a thermal average over PBEsol's bands (fitted to HSE06's) predicts that In2ZnGeP4 in No. 121 (carriers: electrons) has an n-type conductivity effective mass from HSE06 bands of 0.180 m_e.